At the r²SCAN level, monoclinic La3Pd7As4 (C2/m, monoclinic) shows a distance between the nearest palladium and arsenic atoms of 2.52 angstrom, a distance between the nearest lanthanum and palladium atoms of 2.85 angstrom and a distance between the nearest lanthanum and arsenic atoms of 3.10 angstrom.
According to r²SCAN, orthorhombic CrFe2Rh3 (Cmmm, orthorhombic) has a distance between the nearest iron and rhodium atoms of 2.54 angstrom and a distance between the nearest chromium and rhodium atoms of 2.64 angstrom.
According to r²SCAN, rhombohedral La2TeF4 (R-3m, rhombohedral) has a distance between the nearest lanthanum and fluorine atoms of 2.42 angstrom and a distance between the nearest lanthanum and tellurium atoms of 3.38 angstrom.
At the r²SCAN level, monoclinic Mg6AgAu3 (P21/m, monoclinic) shows a distance between the nearest magnesium and gold atoms of 2.72 angstrom, a distance between the nearest magnesium and silver atoms of 2.79 angstrom and a shortest Mg–Mg distance of 2.92 angstrom.
At the r²SCAN level, monoclinic Ca2O(SO4) (C2/m, monoclinic) shows a distance between the nearest sulfur and oxygen atoms of 1.47 angstrom and a distance between the nearest calcium and oxygen atoms of 2.14 angstrom.
According to r²SCAN+rVV10, orthorhombic Al4SnTe7 (Pmn21, orthorhombic) has a distance between the nearest aluminum and tellurium atoms of 2.56 angstrom and a distance between the nearest tin and tellurium atoms of 2.96 angstrom.
At the r²SCAN+rVV10 level, monoclinic PtInTe4 (C2/m, monoclinic) shows a distance between the nearest platinum and tellurium atoms of 2.72 angstrom and a distance between the nearest indium and tellurium atoms of 2.93 angstrom.
At the r²SCAN+rVV10 level, triclinic C19H18OS (P-1, triclinic) shows a distance between the nearest carbon and hydrogen atoms of 1.08 angstrom, a distance between the nearest carbon and oxygen atoms of 1.36 angstrom, a shortest C–C distance of 1.37 angstrom and a distance between the nearest carbon and sulfur atoms of 1.74 angstrom.
According to r²SCAN, hexagonal Zr4C2BiP (P-6m2, hexagonal) has a distance between the nearest zirconium and carbon atoms of 2.32 angstrom, a distance between the nearest zirconium and phosphorus atoms of 2.67 angstrom and a distance between the nearest zirconium and bismuth atoms of 3.15 angstrom.
According to r²SCAN, CsMgZn3As2P (Pmm2) has a distance between the nearest zinc and arsenic atoms of 2.48 angstrom, a distance between the nearest magnesium and arsenic atoms of 2.56 angstrom, a distance between the nearest zinc and phosphorus atoms of 2.59 angstrom and a distance between the nearest cesium and arsenic atoms of 3.79 angstrom.
According to r²SCAN, orthorhombic SrPdSn2 (Cmcm, orthorhombic) has a distance between the nearest palladium and tin atoms of 2.78 angstrom and a distance between the nearest strontium and palladium atoms of 3.26 angstrom.
At the r²SCAN level, rhombohedral GdSb5O12 (R-3m, rhombohedral) shows a distance between the nearest antimony and oxygen atoms of 1.97 angstrom and a distance between the nearest gadolinium and oxygen atoms of 2.63 angstrom.